- Cu2C4N2H3SCl (P-1): HSE06 hybrid DFT electronic permittivity 4.16, refractive index 2.04, birefringence 0.318, reflectance below the gap 0.117, electronic polarisability 18.7 Å³ per formula unit
- rhombohedral SnNb$_{2}$O$_{6}$ (tin niobium oxide) (R3m, #160): HSE06 hybrid DFT electronic permittivity 5.10, refractive index 2.26, birefringence 0.006, reflectance below the gap 0.149, electronic polarisability 17.2 Å³ per formula unit
- TeSe5 (C2): r2SCAN and r2SCAN+rVV10 electronic permittivity 12.9, ionic permittivity 2.30, refractive index 3.59, birefringence 0.800, reflectance below the gap 0.318, electronic polarisability 31.9 Å³ per formula unit
- Ba4AgCuO6 (Cmcm): r2SCAN meta-GGA electronic permittivity 5.39, ionic permittivity 10.4, refractive index 2.32, birefringence 0.059, reflectance below the gap 0.158, electronic polarisability 30.1 Å³ per formula unit
- monoclinic MgIn$_{2}$F$_{4}$ (magnesium indium fluoride) (C2/c, #15): r2SCAN meta-GGA electronic permittivity 4.50, ionic permittivity 11.6, refractive index 2.12, birefringence 0.349, reflectance below the gap 0.129, electronic polarisability 15.0 Å³ per formula unit
- orthorhombic Cl$_{5}$K$_{2}$MoO (Pnma, #62): r2SCAN+U+rVV10 and HSE06 electronic permittivity 2.96, ionic permittivity 3.76, refractive index 1.72, birefringence 0.043, reflectance below the gap 0.070, electronic polarisability 20.7 Å³ per formula unit
- hexagonal LiSrP (lithium strontium phosphide) (P6$_{3}$/mmc, #194): HSE06 hybrid DFT electronic permittivity 6.86, refractive index 2.62, birefringence 0.232, reflectance below the gap 0.200, electronic polarisability 10.5 Å³ per formula unit
- cubic PRhSe (P2$_{1}$3, #198): HSE06 hybrid DFT electronic permittivity 15.5, refractive index 3.94, birefringence 0.000, reflectance below the gap 0.354, electronic polarisability 9.78 Å³ per formula unit
- trigonal Ba$_{3}$Zr$_{2}$TiO$_{9}$ (barium zirconium titanium oxide) (P$\bar{3}$m1, #164): r2SCAN meta-GGA electronic permittivity 4.90, ionic permittivity 85.3, refractive index 2.21, birefringence 0.003, reflectance below the gap 0.143, electronic polarisability 28.6 Å³ per formula unit
- Ba4TeSe3 (Pmmm): HSE06 hybrid DFT electronic permittivity 4.83, refractive index 2.20, birefringence 0.002, reflectance below the gap 0.140, electronic polarisability 40.6 Å³ per formula unit
- rhombohedral I$_{6}$O$_{18}$Rb$_{2}$Zr (R$\bar{3}$, #148): r2SCAN meta-GGA electronic permittivity 3.74, ionic permittivity 10.1, refractive index 1.93, birefringence 0.015, reflectance below the gap 0.101, electronic polarisability 51.6 Å³ per formula unit
- tetragonal SrCaMo$_{2}$O$_{8}$ (strontium calcium molybdenum oxide) (I$\bar{4}$m2, #119): HSE06 hybrid DFT electronic permittivity 3.02, refractive index 1.74, birefringence 0.086, reflectance below the gap 0.072, electronic polarisability 18.2 Å³ per formula unit
- cubic Tl$_{3}$NbSe$_{4}$ (thallium niobium selenide) (I$\bar{4}$3m, #217): r2SCAN and r2SCAN+rVV10 electronic permittivity 7.67, ionic permittivity 10.9, refractive index 2.77, birefringence 0.000, reflectance below the gap 0.220, electronic polarisability 39.9 Å³ per formula unit
- Zn4BeS5 (I-4m2): HSE06 hybrid DFT electronic permittivity 5.11, refractive index 2.26, birefringence 0.011, reflectance below the gap 0.149, electronic polarisability 25.5 Å³ per formula unit
- monoclinic MnGa$_{2}$F$_{6}$ (manganese gallium fluoride) (C2/c, #15): r2SCAN+U and HSE06 electronic permittivity 2.32, ionic permittivity 4.68, refractive index 1.52, birefringence 0.055, reflectance below the gap 0.043, electronic polarisability 9.83 Å³ per formula unit
- monoclinic ZnMoO$_{4}$ (zinc molybdenum oxide) (C2/c, #15): HSE06 hybrid DFT electronic permittivity 4.29, refractive index 2.07, birefringence 0.321, reflectance below the gap 0.122, electronic polarisability 8.75 Å³ per formula unit
- Na3AlF6 (P21/c): r2SCAN meta-GGA electronic permittivity 1.83
- columbite CaNb$_{2}$O$_{6}$: HSE06 hybrid DFT electronic permittivity 4.12, refractive index 2.03, birefringence 0.102, reflectance below the gap 0.116, electronic polarisability 13.8 Å³ per formula unit; vs measured: refractive index 2.1 (fersmite, single crystal, middle principal value)
- vacancy-ordered double perovskite Cs2WCl6 (Fm-3m): HSE06 hybrid DFT electronic permittivity 3.03, refractive index 1.74, birefringence 0.000, reflectance below the gap 0.073, electronic polarisability 25.6 Å³ per formula unit
- monoclinic Sr$_{2}$DyNbO$_{6}$ (strontium dysprosium niobium oxide) (P2$_{1}$/c, #14): r2SCAN meta-GGA electronic permittivity 4.25, ionic permittivity 27.4, refractive index 2.06, birefringence 0.010, reflectance below the gap 0.120, electronic polarisability 17.5 Å³ per formula unit
- monoclinic LaVO$_{4}$ (lanthanum vanadium oxide) (P2$_{1}$/c, #14): HSE06 hybrid DFT electronic permittivity 3.97, refractive index 1.99, birefringence 0.130, reflectance below the gap 0.110, electronic polarisability 9.92 Å³ per formula unit
- SrAg2O4 (I41/a): HSE06 hybrid DFT electronic permittivity 6.34, refractive index 2.52, birefringence 0.523, reflectance below the gap 0.186, electronic polarisability 14.7 Å³ per formula unit
- orthorhombic Ca$_{3}$AlSb$_{3}$ (calcium aluminum antimonide) (Pnma, #62): r2SCAN and r2SCAN+rVV10 electronic permittivity 10.3, ionic permittivity 6.82, refractive index 3.20, birefringence 0.111, reflectance below the gap 0.275, electronic polarisability 37.0 Å³ per formula unit
- monoclinic MgMnO$_{6}$Si$_{2}$ (C2/c, #15): r2SCAN+U and HSE06 electronic permittivity 2.79, ionic permittivity 4.49, refractive index 1.67, birefringence 0.008, reflectance below the gap 0.063, electronic polarisability 10.2 Å³ per formula unit; vs measured: MgMnO6Si2 (kanoite, P21/c): refractive index 1.728 (at 589 nm, greatest principal value, natural, Mn1.02Mg0.88Fe0.10)
- half-Heusler FeTeTi: HSE06 hybrid DFT electronic permittivity 17.3, refractive index 4.16, birefringence 0.000, reflectance below the gap 0.375, electronic polarisability 10.1 Å³ per formula unit
- monoclinic S$_{6}$Sb$_{3}$Y (P2$_{1}$/m, #11): r2SCAN and r2SCAN+rVV10 electronic permittivity 8.96, ionic permittivity 27.0, refractive index 2.99, birefringence 0.440, reflectance below the gap 0.249, electronic polarisability 42.3 Å³ per formula unit
- rhombohedral K$_{2}$Nd$_{2}$IrO$_{7}$ (potassium neodymium iridium oxide) (R$\bar{3}$c, #167): HSE06 hybrid DFT electronic permittivity 4.49, refractive index 2.12, birefringence 0.143, reflectance below the gap 0.129, electronic polarisability 22.7 Å³ per formula unit
- CaZn2Si2O7·H2O (Aea2): r2SCAN meta-GGA electronic permittivity 2.83, ionic permittivity 4.65, refractive index 1.68, birefringence 0.008, reflectance below the gap 0.065, electronic polarisability 15.2 Å³ per formula unit; vs measured: CaZn2Si2O7(H2O) (junitoite): refractive index 1.664 (at 589 nm)
- orthorhombic FO$_{7}$RuTa$_{2}$ (Cmmm, #65): r2SCAN and HSE06 electronic permittivity 8.76, ionic permittivity 104, refractive index 2.96, birefringence 1.787, reflectance below the gap 0.245, electronic polarisability 22.2 Å³ per formula unit
- trigonal Na$_{3}$MoCl$_{6}$ (sodium molybdenum chloride) (P$\bar{3}$1c, #163): r2SCAN+U+rVV10 and HSE06 electronic permittivity 2.73, ionic permittivity 2.26, refractive index 1.65, birefringence 0.022, reflectance below the gap 0.060, electronic polarisability 21.3 Å³ per formula unit; vs measured: refractive index 1.646 (single crystal, least principal value, grain section value)
- orthorhombic B$_{5}$Ba$_{3}$O$_{14}$PZn (Pmn2$_{1}$, #31): HSE06 hybrid DFT electronic permittivity 2.79, refractive index 1.67, birefringence 0.035, reflectance below the gap 0.063, electronic polarisability 27.0 Å³ per formula unit; vs measured: size of the birefringence 0.033 (single crystal, at 1064 nm, minimum deviation)
- monoclinic Pb$_{4}$Zr$_{3}$TiO$_{12}$ (lead zirconium titanium oxide) (Cm, #8): r2SCAN meta-GGA electronic permittivity 5.60, ionic permittivity 48.4, refractive index 2.37, birefringence 0.088, reflectance below the gap 0.165, electronic polarisability 41.2 Å³ per formula unit